Computed values

We ran r2SCAN meta-GGA on ZrMn2Ga4 [I4/mmm] and found that its volume of the unit cell (14 atoms) is 217.3 Å³ and its volume per atom is 15.52 Å³. When WMoN2 [Imm2] is calculated with r2SCAN meta-GGA, the volume of the conventional unit cell is 81.50 Å³ and the number of formula units Z is 2. When MnFeSi4 [I422] is calculated with DFT (PBEsol), the volume of the unit cell (Z = 2) is 146.5 Å³ and the volume per atom is 12.21 Å³. We ran r²SCAN+rVV10 on AsSbSTe2 [R3m] and found that its conventional cell volume (hexagonal axes, 15 atoms) is 407.1 Å³. We ran DFT (PBEsol) on Hg2AsI [R-3m] and found that its unit-cell volume (hexagonal axes, 12 atoms) is 318.0 Å³. We ran r²SCAN+rVV10 on MgGa2Te2Br2 [P3m1] and found that its conventional cell volume (7 atoms) is 204.0 Å³. When CdHgS2 [F-43m] is calculated with DFT (PBEsol), the cell volume is 1607 Å³ and the number of formula units Z is 16. We ran r²SCAN+D4 on triclinic ruthenium tetraphosphide and found that its unit cell volume (15 atoms) is 231.9 Å³. When Zn3S2Se [Cmc2_1] is calculated with Stillinger-Weber (force field), the unit cell volume (Z = 4) is 504.7 Å³. We ran r2SCAN meta-GGA on Mn4Co4N [I4/mmm] and found that its unit-cell volume is 201.8 Å³ and its number of formula units Z is 2. When osbornite (titanium nitride) is calculated with DFT-LDA, the unit cell volume is 73.23 Å³, the number of atoms in the cell is 8 and the volume per atom is 9.154 Å³. When HfZrSi [Ima2] is calculated with DFT (PBEsol), the cell volume is 222.3 Å³, the number of atoms in the cell is 12 and the volume per atom is 18.52 Å³. We ran DFT (PBEsol) on BaCdS2O8 [R-3] and found that its cell volume (hexagonal axes, 36 atoms) is 481.9 Å³ and its volume per atom is 13.39 Å³. When K3In4Bi4 [Immm] is calculated with r²SCAN+rVV10, the volume of the conventional unit cell (Z = 2) is 754.2 Å³. We ran r2SCAN meta-GGA on La3SnC [Pm-3m] and found that its conventional cell volume (Z = 1) is 142.3 Å³. When Te6S3O20 [Pm] is calculated with r²SCAN+D4, the conventional cell volume is 864.8 Å³ and the number of atoms in the cell is 58. We ran DFT-LDA on Sb3GaSe4Te2 [Cm] (remark: doubtful: this method may have relaxed the cell to another structure than the given one) and found that its conventional cell volume (Z = 2) is 533.2 Å³ and its volume per atom is 26.66 Å³. When InGaZnO4 (IGZO) [R3m] is calculated with r2SCAN meta-GGA, the cell volume (hexagonal axes, Z = 3) is 244.5 Å³. We ran OFR2 on CdPbBi2 [I-42d] and found that its conventional cell volume is 619.7 Å³, its number of atoms in the cell is 16 and its volume per atom is 38.73 Å³. We ran r2SCAN meta-GGA on V3Rh7 [C2/m] and found that its cell volume V (Z = 2) is 269.6 Å³. When half-Heusler lithium zinc phosphide is calculated with rSCAN, the cell volume (Z = 4) is 185.6 Å³. We ran r2SCAN meta-GGA on B5SbAs4 [R3m] and found that its unit-cell volume (hexagonal axes) is 437.9 Å³, its number of atoms in the cell is 30 and its volume per atom is 14.60 Å³. We ran r²SCANh on LaNiC2 (lanthanum nickel carbide) [Amm2] and found that its volume of the conventional unit cell (Z = 2) is 110.9 Å³ and its volume per atom is 13.86 Å³. We ran r²SCAN+rVV10 on SrY3Si4 [P-1] and found that its unit cell volume is 364.8 Å³ and its number of atoms in the cell is 16. We ran MS1 on Nb2MoAl [Pm-3m] and found that its cell volume is 269.0 Å³ and its number of formula units Z is 4. When ScPtPdIn [F-43m] is calculated with MACE-MPA-0 (machine-learned potential), the unit-cell volume (Z = 4) is 286.7 Å³ and the volume per atom is 17.92 Å³. When güggenite (MgCu2O3) is calculated with CHGNet 0.3.0 (machine-learned potential), the unit cell volume (12 atoms) is 124.2 Å³. When Na2MnV3O8 [R3] is calculated with DFT (PBE) (remark: not the ground state), the volume of the unit cell (hexagonal axes, 42 atoms) is 482.5 Å³ and the volume per atom is 11.49 Å³. We ran HSE06 hybrid DFT on CsTl3Cd2Ti2O8 [P-4] and found that its cell volume is 304.1 Å³ and its number of atoms in the cell is 16. We ran r2SCAN meta-GGA on Mg2ZnNpO6 [R3] and found that its conventional cell volume (hexagonal axes) is 342.3 Å³ and its number of formula units Z is 3. We ran r2SCAN meta-GGA on LiCdInSe3 [Cm] and found that its cell volume V (12 atoms) is 325.1 Å³. We ran r2SCAN meta-GGA on Cu2Ni2AsP [P4mm] and found that its volume of the unit cell (6 atoms) is 75.91 Å³.